First-principles data

BaPd2Zn2 (I4/mmm); DFT-r2SCAN; colour parameter L*: 81; a*: -3; b*: 12; C* (CIELAB color): 13
Bi2Te3 (C2/m), fluorine at an interstitial site (F_{i}); the study of a defect in DD-RSH-CAM (with r2SCAN+rVV10's lattice and size correction); DD-RSH-CAM donor transition level below the conduction band minimum: 0.19 eV; defect acceptor ionization energy EA − EV from DD-RSH-CAM: 0.24 eV; distance of the deepest charge transition level from the closer band edge, calculated with DD-RSH-CAM: 0.19 eV
K3EuSi2O7 (P63/mmc); DFT-r2SCAN; mean Bader basin volume V_Bader of K: 19.6 Å3; mean Bader basin volume V_Bader of Eu: 14.8 Å3; mean Bader basin volume V_Bader of Si: 2.8 Å3; mean Bader basin volume V_Bader of O: 17.4 Å3
Sc3Ni7Si4 (C2/m); RPBE; RPBE ΔE_ads(*H): -0.55 eV
Ta6W (R-3); DFT-r2SCAN; calculated E_gap: 0.00 eV
Ba5Mn3O12Cl apatite; r2SCAN+U; convex hull distance ΔE_hull: 0.0 meV atom⁻¹; D_calc: 4.84 g cm⁻³
CsTaBr6 (F-43m); r2SCAN+rVV10; formation energy: -1.34 eV/atom
CdGa4As4S (R3m), oxygen dopant on an arsenic site (O_{As}), Wyckoff site 3a, x = 0, y = 0, z = 0.05; r2SCAN with HSE06 band edges (remark: further charges may be stable); zero-phonon transition energy for hole capture by the q = -1 defect: 0.71 eV; Franck–Condon shift for hole capture at charge -1: 0.54 eV; ⟨ħω⟩ (h⁺ capture, initial q = -1): 26 meV; classical barrier height Eb for nonradiative h⁺ capture at q = -1: 0.01 eV
amorphous Ga8Te80S12; r2SCAN+rVV10 (remark: a learned potential made the glass; the alloy has partly unmixed); harmonic vibrational heat capacity per unit mass at 500 K: 0.221 kJ/(kg K); harmonic vibrational heat capacity per unit mass at 600 K: 0.222 kJ/(kg K)
cubic BN, sulfur-carbon pair (S_{N}–C_{N}); PBE0; complex binding energy (positive = bound) for C_{N}⁰ + S_{N}⁺¹ -> (C_{N}-S_{N})⁺¹: 0.48 eV; complex binding energy (positive = bound) for C_{N}⁻¹ + S_{N}⁺¹ -> (C_{N}-S_{N})⁰: 0.92 eV
Cu3Nb2O8 (P-1); DFT-r2SCAN; niobium electric field gradient (Vzz): 8.55 ×10²¹ V/m²; asymmetry parameter of the electric field gradient at Nb: 0.40; absolute value of eQV_zz/h at the niobium nucleus: 66.1 MHz; highest Nb NQR frequency: 10.9 MHz
Hf2N2Se (P-3m1); DFT-r2SCAN; Hf 5d orbital occupancy per atom: 2.0; Hf 5d-band center vs. VBM (occupied states): -3.91 eV; N 2p orbital occupancy per atom: 4.1; N 2p-band center vs. VBM (occupied states): -3.54 eV; Se 4p orbital occupancy per atom: 4.7; Se 4p-band center vs. VBM (occupied states): -2.81 eV
Rh8Fe (I4/mmm); WC; net magnetic moment μ: 0.20 μ_B/atom
TiPdGe (P-6m2); OFR2 (remark: doubtful: it includes the strain energy of another functional's geometry); formation energy: -0.64 eV/atom
Ta2Al3 (Cmcm); DFT-r2SCAN; cell volume per atom: 16.2 A^3/atom
Sc4TiCo5 (P4/mmm); DFT-r2SCAN; ρλ along the worst axis: 21.6 ×10⁻¹⁶ Ω m²; spin polarisation of the current: 51 %